1. CBBF (CsBe₂(BO₃)F₂) (space group R32): r²SCAN ion-clamped dielectric constant (r²SCAN) 2.24
2. LiAuAl₂Te₄ (space group I4̄): r²SCAN ion-clamped dielectric constant (r²SCAN) 7.58
3. Ag₂In₂SiSe₆ (space group Cc): r²SCAN ion-clamped dielectric constant (r²SCAN) 7.31
4. CuZn₂GaS₄ (space group Pmn2₁): r²SCAN ion-clamped dielectric constant (r²SCAN) 6.20
5. KLiGeF₆ (space group R3): r²SCAN ion-clamped dielectric constant (r²SCAN) 1.82
6. Mg₂PBr (space group I4̄2d): r²SCAN ion-clamped dielectric constant (r²SCAN) 4.46
7. MgAl2TiO6 (space group R3): r²SCAN ion-clamped dielectric constant (r²SCAN) 3.90
8. CdAlSbTe (space group R3m): r²SCAN ion-clamped dielectric constant (r²SCAN) 8.96